{"formula": "Sn2Ge7CSi2", "sg": "P1", "xc": "SevenNet-0 (machine-learned potential)", "B_0 [GPa]": 53}
{"formula": "HfRh4Zn3", "sg": "P4/mmm", "xc": "r2SCAN meta-GGA", "B_0 [GPa]": 197}
{"formula": "SrMg2Zn9", "sg": "R-3m", "xc": "r2SCAN meta-GGA", "B_0 [GPa]": 70}
{"formula": "AgBiO3", "sg": "R-3", "xc": "r2SCAN+rVV10", "B_0 [GPa]": 93}
{"formula": "Sc2In4O9", "sg": "P-3c1", "xc": "r2SCAN meta-GGA", "B_0 [GPa]": 181}
{"formula": "Zr2NbGe6", "sg": "C222", "xc": "r2SCAN meta-GGA", "B_0 [GPa]": 131}
{"formula": "Hf2ZrFe4Si4", "sg": "Immm", "xc": "r2SCAN meta-GGA", "B_0 [GPa]": 154}
{"formula": "W2Mo3", "sg": "I4/mmm", "xc": "r2SCAN meta-GGA", "B_0 [GPa]": 292}
{"formula": "CuZn2AlSe4", "sg": "I-42m", "xc": "r2SCAN meta-GGA", "B_0 [GPa]": 68}
{"formula": "Li2CdI4", "sg": "P-42m", "xc": "PET-OMat-S (machine-learned potential)", "B_0 [GPa]": 10}
{"formula": "Ca3Ni6SiB2", "sg": "R-3m", "xc": "r2SCAN meta-GGA", "B_0 [GPa]": 116}
{"formula": "CdHgZn6Te8", "sg": "Cm", "xc": "Stillinger-Weber (force field)", "B_0 [GPa]": 50}
{"formula": "ordered ZnSi0.5Ge0.5P0.5As1.5", "sg": "P1", "xc": "MACE-MPA-0+D3(BJ) (machine-learned potential)", "B_0 [GPa]": 81}
{"formula": "CaAl2Si2O8", "sg": "P21", "xc": "r2SCAN meta-GGA", "B_0 [GPa]": 77, "observed": "CaAl2Si2O8 (anorthite, P-1): bulk modulus = 84.2 GPa (298 K, adiabatic, Voigt-Reuss-Hill average)"}
{"formula": "Ba2Sr(BO3)2", "sg": "R-3m", "xc": "r2SCAN meta-GGA", "B_0 [GPa]": 82}
{"formula": "Al3CoNi", "sg": "P3m1", "case": "on the lattice of Al3NiPt", "xc": "HSE06 hybrid DFT", "B_0 [GPa]": 93}